La3Zn2 in I4/mmm, tetragonal; PET-MAD-S 1.6 (machine-learned potential); lowest optical phonon frequency at Γ (imaginary shown as negative): 50.65 1/cm
LiPaPN in P4/nmm; DFT-r2SCAN; 2p-projected electron count per N site in the occupied bands: 3.6; occupied N 2p band center relative to the valence band maximum: -3.83 eV
Y2ZnIn3 in P63/mmc, hexagonal; DFT-r2SCAN; crystallographic density D_x: 6.77 g cm⁻³
MnNpF6 in Fm-3m, cubic; r²SCAN+U shifted to the HSE06 gap; zero-frequency electronic refractive index: 1.47; high-frequency dielectric constant: 2.17; n at 589 nm: 1.50; Abbe number V_d: 27; direct absorption edge (α = 1 μm⁻¹): 4.11 eV; calculated onset–gap separation (E_onset − E_gap): 0.46 eV
ZnRhF5 in C2/c, monoclinic; r²SCAN with HSE06 band edges (remark: only lower bounds); n-type doping limit below the CBM: 1.11 eV
Ca13Y6F43 in R3; DFT-r2SCAN; ratio of bulk modulus to shear modulus: 2.25; longitudinal sound velocity: 6.08 km/s; sound velocity v_T (shear mode): 3.22 km/s; average elastic wave velocity v_m: 3.59 km/s; characteristic Debye temperature Θ: 458 K; minimum lattice thermal conductivity: 1.3 W/m-K
Hf6GeSb2 in P-62m, hexagonal; DFT-r2SCAN; CIE 1976 lightness: 82; redness (a*): -6; yellowness (b*): 13; chroma C*: 14
Ti5RuZn4 in P4/mmm, tetragonal; DFT-r2SCAN; shear modulus of elasticity: 64.6 GPa; elastic modulus: 166 GPa; Poisson's ratio (μ): 0.29; crystallographic density D_x: 6.64 g cm⁻³; modulus of hydrostatic compression: 124 GPa
R-3m BaNiF6(11-20) on a P63/mmc Sc2O2S(0001) substrate; r²SCAN+rVV10 with HSE06 band edges; valence band offset of BaNiF6 with respect to Sc2O2S: -3.37 eV; conduction band offset of BaNiF6 with respect to Sc2O2S: -2.63 eV
Ba3Ga2Sn4 in C2/m, monoclinic; DFT-r2SCAN; 5s-projected electron count per Sn site in the occupied bands: 1.5; E_F-referenced center of mass of the occupied Sn 5s partial DOS: -7.28 eV; 5p-projected electron count per Sn site in the occupied bands: 3.2; E_F-referenced center of mass of the occupied Sn 5p partial DOS: -2.24 eV
P63/mmc Ru(10-10) on top of Fd-3m ZnGa2O4(100); r²SCAN+rVV10; minimum atom–atom distance between film and substrate: 2.04 angstrom
double perovskite Ca2LuNbO6; DFT-r2SCAN; 5d-projected electron count per Lu site in the occupied bands: 1.3; occupied Lu 5d band center relative to the valence band maximum: -2.50 eV; 4f-projected electron count per Lu site in the occupied bands: 14; occupied Lu 4f band center relative to the valence band maximum: -1.26 eV; 4d-projected electron count per Nb site in the occupied bands: 2.5; occupied Nb 4d band center relative to the valence band maximum: -3.45 eV
YPtAuAg in I-4m2, +0.5% uniaxial strain along [001]; DFT-r2SCAN; lowest optical phonon frequency at Γ (imaginary shown as negative): 87.29 1/cm
RbCrS2 in R-3m, rhombohedral; r²SCAN shifted to the HSE06 gap; refractive index perpendicular to the c axis at 589 nm: 2.77; n (E ∥ c, λ = 589 nm): 2.45
Ge/Al0.1875Ga0.8125As0.5625P0.4375, pseudomorphic on GaAs(110); HSE06 + SOC; valence band offset of Ge with respect to Al0.1875Ga0.8125As0.5625P0.4375: 0.853 eV; calculated band gap E_g of Ge: 0.711 eV; calculated band gap E_g of Al0.1875Ga0.8125As0.5625P0.4375: 1.808 eV
glassy GeSbSe (atomic ratio Ge:Sb:Se = 38:26:36); r²SCAN+rVV10 (remark: a learned potential made the glass; this method failed its lab check; its conductivities tend to be low); κ_AF(100 K): 0.165 W/m-K; κ_AF(150 K): 0.175 W/m-K; κ_AF(200 K): 0.179 W/m-K; κ_AF(250 K): 0.180 W/m-K; κ_AF(400 K): 0.183 W/m-K; κ_AF(500 K): 0.183 W/m-K
Ca2Al3Si(20-25) surface in R-3m, rhombohedral; DFT-r2SCAN; work function: 3.2 eV
SrMg3Ir2 in P6/mmm, hexagonal, 193Ir Mössbauer parameters; DFT-r2SCAN; Ir Mössbauer isomer shift with respect to iridium metal: 0.52 mm/s
Li3Ag4Zn2 in P-3m1, trigonal; DFT-r2SCAN; average QTAIM atomic volume of Li: 3.5 Å3; average QTAIM atomic volume of Ag: 23.5 Å3; average QTAIM atomic volume of Zn: 16.8 Å3
YHfTaO6 in P42nm, tetragonal; MACE-MPA-0+D3(BJ) (machine-learned potential); bulk modulus: 198 GPa
Pb4SnS5 in I4/mmm; TASK; calculated min. direct gap: 0.929 eV
ZrSnO4 in Cmmm, orthorhombic; r²SCAN with independent particles and HSE06's gap, at 589 nm; Δn at 589 nm (for hν < direct E_g): 0.120; refractive index n at 589 nm (below the direct band gap): 2.03
CaBiSbO6 in P312, trigonal; r²SCAN+rVV10; total magnetic moment per atom: 0.0 Bohr magnetons per atom
La3SbN2 in Pmmn, at 600 K; DFT-r2SCAN; κ_L,a: 1.9 W/m-K; lattice thermal conductivity along the b axis: 1.6 W/m-K; κ_lat (c axis): 1.6 W/m-K